At the r²SCAN level, GePdSr (space group I4_1md) shows an optical dielectric constant (real part, 633 nm) of -3.3 and an optical dielectric constant (imaginary part, 633 nm) of 11.

At the r2SCAN+rVV10 level, PaSe4Th3 (space group I4/mmm) shows an optical dielectric constant (real part, 633 nm) of -10 and an optical dielectric constant (imaginary part, 633 nm) of 8.0.

At the r2SCAN+rVV10 level, AmTc2O8 (space group P-3m1) shows an optical dielectric constant (real part, 633 nm) of 4.3 and an optical dielectric constant (imaginary part, 633 nm) of 0.47.

At the r²SCAN level, Mg3Y2 (space group P4/mmm) shows an optical dielectric constant (real part, 633 nm) of -8.2 and an optical dielectric constant (imaginary part, 633 nm) of 16.

At the r²SCAN level, Fe2PtRh (space group P4/mmm) shows an optical dielectric constant (real part, 633 nm) of -1.6 and an optical dielectric constant (imaginary part, 633 nm) of 44.

According to r²SCAN, InRh2Sc (space group P4/mmm) has an optical dielectric constant (real part, 633 nm) of 2.2 and an optical dielectric constant (imaginary part, 633 nm) of 21.

According to r²SCAN, ClGa4La3 (space group I4/mcm) has an optical dielectric constant (real part, 633 nm) of 4.1 and an optical dielectric constant (imaginary part, 633 nm) of 20.

At the r²SCAN level, La2Pd3CuAs4 (space group P-4m2) shows an optical dielectric constant (real part, 633 nm) of 5.4 and an optical dielectric constant (imaginary part, 633 nm) of 13.

At the r²SCAN level, In5NiY3 (space group P-62m) shows an optical dielectric constant (real part, 633 nm) of 1.5 and an optical dielectric constant (imaginary part, 633 nm) of 18.

According to r²SCAN, C49 TiSi2 (space group Cmcm) has an optical dielectric constant (real part, 633 nm) of 9.1 and an optical dielectric constant (imaginary part, 633 nm) of 25.

According to r²SCAN, RuSc2Y (space group Immm) has an optical dielectric constant (real part, 633 nm) of 2.1 and an optical dielectric constant (imaginary part, 633 nm) of 14.

At the r²SCAN level, AuNbTi2 (space group P4/mmm) shows an optical dielectric constant (real part, 633 nm) of -5.6 and an optical dielectric constant (imaginary part, 633 nm) of 22.

According to r²SCAN, Sc2PSe (space group R-3m) has an optical dielectric constant (real part, 633 nm) of 5.3 and an optical dielectric constant (imaginary part, 633 nm) of 5.4.

At the r²SCAN level, B12LaSc (space group P4/mmm) shows an optical dielectric constant (real part, 633 nm) of 3.8 and an optical dielectric constant (imaginary part, 633 nm) of 2.3.

At the r²SCAN level, CdNiZr (space group Cmcm) shows an optical dielectric constant (real part, 633 nm) of -0.16 and an optical dielectric constant (imaginary part, 633 nm) of 28.

At the r²SCAN level, Ba2ZnTcO6 (space group Fm-3m) shows an optical dielectric constant (real part, 633 nm) of 6.7 and an optical dielectric constant (imaginary part, 633 nm) of 1.5.

At the r²SCAN level, CuGeMgPd (space group F-43m) shows an optical dielectric constant (real part, 633 nm) of 6.2 and an optical dielectric constant (imaginary part, 633 nm) of 12.

According to r²SCAN, In7Pd4Y3 (space group C2/m) has an optical dielectric constant (real part, 633 nm) of -11 and an optical dielectric constant (imaginary part, 633 nm) of 18.

At the r²SCAN level, Al2CoSr (space group Cmcm) shows an optical dielectric constant (real part, 633 nm) of -3.6 and an optical dielectric constant (imaginary part, 633 nm) of 11.

According to r²SCAN, Al8Pd2Sr (space group C2/m) has an optical dielectric constant (real part, 633 nm) of -2.9 and an optical dielectric constant (imaginary part, 633 nm) of 21.

According to r²SCAN, ordered Sr0.5Ca0.5Al2 (space group F-43m) has an optical dielectric constant (real part, 633 nm) of -6.6 and an optical dielectric constant (imaginary part, 633 nm) of 15.

According to r²SCAN, Pb3Sr2 (space group P4/mbm) has an optical dielectric constant (real part, 633 nm) of -3.7 and an optical dielectric constant (imaginary part, 633 nm) of 17.

At the r²SCAN level, Al9CaRu2 (space group P6/mmm) shows an optical dielectric constant (real part, 633 nm) of 20 and an optical dielectric constant (imaginary part, 633 nm) of 29.

According to r²SCAN, Ta2WGa2 (space group P4/mbm) has an optical dielectric constant (real part, 633 nm) of 4.0 and an optical dielectric constant (imaginary part, 633 nm) of 19.

At the r²SCAN level, Pt2Si3Ti3 (space group Cmcm) shows an optical dielectric constant (real part, 633 nm) of 2.4 and an optical dielectric constant (imaginary part, 633 nm) of 21.

At the r²SCAN level, C2GeZnZr4 (space group P-6m2) shows an optical dielectric constant (real part, 633 nm) of -0.01 and an optical dielectric constant (imaginary part, 633 nm) of 18.

According to r²SCAN, N6NpSr2U (space group C2/m) has an optical dielectric constant (real part, 633 nm) of 10 and an optical dielectric constant (imaginary part, 633 nm) of 7.7.

At the r²SCAN level, Sr2Pd4GaAs3 (space group P-4m2) shows an optical dielectric constant (real part, 633 nm) of -7.4 and an optical dielectric constant (imaginary part, 633 nm) of 11.

According to r²SCAN, Al2Au8Ca (space group C2/m) has an optical dielectric constant (real part, 633 nm) of -14 and an optical dielectric constant (imaginary part, 633 nm) of 21.

According to r²SCAN, Cu4Sc3Sn4 (space group Immm) has an optical dielectric constant (real part, 633 nm) of 6.6 and an optical dielectric constant (imaginary part, 633 nm) of 24.

At the r2SCAN+rVV10 level, PdAuBi6 (space group R-3) shows an optical dielectric constant (real part, 633 nm) of -19 and an optical dielectric constant (imaginary part, 633 nm) of 24.

At the r²SCAN level, La3Pt2ZnIn3 (space group P-62m) shows an optical dielectric constant (real part, 633 nm) of -6.6 and an optical dielectric constant (imaginary part, 633 nm) of 18.